DFT results

crystal, symmetry, method, remark, result
CoCu2Al, R3m, EAM (force field), -, "cell volume V (hexagonal axes, 12 atoms) 153.5 Å³"
Al4Ni2PtTi, R3m, DFT (r2SCAN), -, cell volume V (hexagonal axes) 327.3 Å³; number of formula units Z 3
Bi2O3, P-421c, r2SCAN+rVV10, -, cell volume V 336.6 Å³; number of atoms in the cell 20
Li6Be3Si2Ge, Imm2, SevenNet-l3i5 (machine-learned potential), -, cell volume V 291.0 Å³; number of atoms in the cell 24
PdPtSi2, Pmc21, DFT (PBEsol), -, cell volume V (Z = 2) 117.7 Å³
wurtzite CuCl, P63mc, PBE+D3(BJ), -, cell volume V (4 atoms) 76.73 Å³
Mn3SmSb3, Cmcm, DFT (r2SCAN), -, cell volume V 769.7 Å³; number of atoms in the cell 28; volume per atom 27.49 Å³
SiSe2, P6_222, SevenNet-l3i5 (machine-learned potential), -, cell volume V (9 atoms) 301.7 Å³
In3NbS6, P3m1, r2SCAN+rVV10, -, cell volume V (40 atoms) 892.8 Å³
AuRu2Ca3, P4/mmm, hybrid DFT (HSE06), doubtful, cell volume V (Z = 1) 136.2 Å³; volume per atom 22.70 Å³
Pt5PdHf2, I4/mmm, hybrid DFT (HSE06), -, cell volume V (16 atoms) 255.5 Å³
NiMgLaN3, P-1, DFT (r2SCAN), -, cell volume V (Z = 8) 728.2 Å³
InBr3, C2/m, SCAN+rVV10, -, cell volume V (Z = 4) 501.0 Å³
B3 AlP, -, DFT (PBE), -, cell volume V 166.9 Å³; number of formula units Z 4
GaCuHf, P-6m2, DFT (r2SCAN), -, cell volume V (6 atoms) 96.31 Å³
pyrophanite (TiMnO3), -, PBE+U, -, cell volume V (hexagonal axes) 338.1 Å³; number of atoms in the cell 30
URb2O4, Cmmm, DFT (PBEsol), -, cell volume V 326.4 Å³; number of formula units Z 2
InHf2N, P6_3/mmc, DFT (r2SCAN), -, cell volume V 133.9 Å³; number of atoms in the cell 8
HfRe2S3Se2Te, Cm, r2SCAN+rVV10, -, cell volume V (18 atoms) 373.0 Å³
Si7C, P3m1, GFN1-xTB (tight binding), -, cell volume V 154.4 Å³; number of formula units Z 1; volume per atom 19.30 Å³
WSTe, P6_3mc, PET-OMat-S+D3(BJ) (machine-learned potential), -, cell volume V (6 atoms) 123.6 Å³; volume per atom 20.59 Å³
Pt5CdSi, P4/mmm, PET-OMat-S (machine-learned potential), -, cell volume V (7 atoms) 113.8 Å³
ordered Mg0.5Zn0.5O, P-6m2, MACE-MPA-0 (machine-learned potential), -, cell volume V 46.16 Å³; number of atoms in the cell 4; volume per atom 11.54 Å³
Ti6CSb2, P-62m, DFT (r2SCAN), -, cell volume V 145.4 Å³; number of formula units Z 1; volume per atom 16.15 Å³
Tc2BiLaO10, P1, DFT (r2SCAN), -, cell volume V 440.4 Å³; number of atoms in the cell 28
AlZrNi2, Fm-3m, rVV10, -, cell volume V (16 atoms) 233.1 Å³; volume per atom 14.57 Å³
Sc2CuO4, P2_1/c, DFT (r2SCAN), -, cell volume V (Z = 4) 310.2 Å³; volume per atom 11.08 Å³
Al5AgPd4, P4/mmm, hybrid DFT (HSE06), -, cell volume V 146.5 Å³; number of formula units Z 1; volume per atom 14.65 Å³
GaSrC3, R-3m, DFT (r2SCAN), -, "cell volume V (hexagonal axes, 30 atoms) 456.0 Å³"
TcZr3Y11NaO24, P1, DFT (r2SCAN), -, cell volume V 582.4 Å³; number of formula units Z 1; volume per atom 14.56 Å³
ordered Cs0.5Li0.5BiSe2, Cmcm, r2SCAN+rVV10, -, cell volume V (32 atoms) 934.7 Å³; volume per atom 29.21 Å³
ordered Cs0.5Rb0.5HgBi, P4mm, r2SCAN-L, -, cell volume V 237.8 Å³; number of atoms in the cell 6; volume per atom 39.64 Å³